* NiSb$_2$O$_4$ in P4$_2$/mbc: r2SCAN+U unit cell volume 423.4 Å³, number of atoms in the cell 28, volume per atom 15.12 Å³
* PdCuInBi in P3m1: r2SCAN unit cell volume (4 atoms) 82.26 Å³, volume per atom 20.57 Å³
* ZrRu$_2$Zn in P4/mmm: r2SCAN unit cell volume (Z = 1) 60.92 Å³, volume per atom 15.23 Å³
* Cs$_2$AgAs in Cmcm: PET-OMAD-S (machine-learned potential) unit cell volume 559.3 Å³, number of atoms in the cell 16